Formula, Space group, Case, Functional, Result
TlTaH2Cl8, P-1, -, r2SCAN+rVV10, first-neighbor distance r(H–Cl) 1.31 Å; first-neighbor distance r(Ta–Cl) 2.35 Å; first-neighbor distance r(Tl–Cl) 3.15 Å
rhombohedral Pb₃HgSe₂Te₂, "R3̄m, no. 166", -, PBEsol, mean atomic volume 29 Å³/atom
tetragonal ScAg₄Zn₅, "P4/mmm, no. 123", -, r2SCAN, bulk modulus −V(∂P/∂V) 99.2 GPa
monoclinic Zn₂₄Ga₂₃AsO₂₄N₂₄, "Cm, no. 8", -, r2SCAN, ρ 5.85 g/cm^3; E_hull (compound itself excluded from the hull) 90 meV atom⁻¹; energy of cohesion 4.04 eV per atom
(010)-oriented orthorhombic BaMn₃(PO₄)₃ surface, "Imma, no. 74", "outermost layer half a plane of O, subsurface half a plane of BaPO₂, half a plane of O and MnO₂, from the bulk band edges", r2SCAN, surface ionization energy 5.5 eV
orthorhombic EuMgF₄, "Cmcm, no. 63", -, r2SCAN, electron effective mass for density of states calculations 0.36 m0; effective density of states for electrons at T = 300 K 5.4e+18 per cm³; energy separation to the next conduction band of the same spin 1.85 eV; energy of the opposite-spin conduction band minimum above the CBM 0.48 eV; DOS effective mass m*_DOS (holes) 30 m0; VB effective density of states at 300 K 4.1e+21 per cm³
orthorhombic LaCuZn₂, "Cmcm, no. 63", -, r2SCAN, "real permittivity ε′ at 633 nm -4.1; optical dielectric constant (imaginary part, 633 nm) 31"
monoclinic ordered GaP₀.₅Sb₀.₂₅As₀.₂₅, "Pm, no. 6", -, HSE06, Hill-averaged shear modulus G_H 47.29 GPa; Hill-averaged Young's modulus 117.3 GPa; enthalpy of mixing ΔH_mix from the Pmc21 end members Ga₂PSb and Ga₂PAs 15.08 meV atom⁻¹; ν_H 0.241; Vickers hardness H_V from an empirical formula 7.140 GPa; longitudinal acoustic velocity (polycrystalline average) 5.333 km/s
monoclinic HfAl₃C₂N₂, "C2/m, no. 12", -, HSE06, mean atomic volume 10 Å³/atom
orthorhombic ZrAgAu₂, "Pmmn, no. 59", -, r2SCAN, absorption cross section per unit volume of a small sphere in water from 400 to 700 nm 21 μm²/μm³; absorption cross section per unit volume of a small sphere in water from 700 to 1350 nm 5.7 μm²/μm³
(112̄0)-oriented rhombohedral ordered Hf₁.₅Zr₀.₅CN surface, "R3m, no. 160", 8.1 Å film, r2SCAN+SOC, electron work function 3.1 eV
triclinic C₁₄H₄S₁₂, "P1̄, no. 2", -, r2SCAN+rVV10, hole effective mass m_h* at 7° from [100] 0.92 m0; m* of holes at 7° from the normal to (001) 4.1 m0; hole effective mass m_h* at 13° from [010] 11 m0
tetragonal Nb₃P, "P4₂/n, no. 86", -, PBEsol, bulk resistivity at room temperature 150 micro-ohm cm
tetragonal Hg₄BeSe₅, "I4̄, no. 82", -, r2SCANh, mean atomic volume 26 Å³/atom
hexagonal CaNi₂B, "P6₂22, no. 180", -, r2SCAN, nickel 3d occupation number per atom 8.9; mean energy of the filled nickel 3d states measured from the Fermi level -1.98 eV; boron 2p occupation number per atom 2.8; mean energy of the filled boron 2p states measured from the Fermi level -3.11 eV
tetragonal Zr₄SiTe₂, "I4/mcm, no. 140", -, r2SCAN, "real permittivity ε′ at 633 nm 1.1; optical dielectric constant (imaginary part, 633 nm) 19"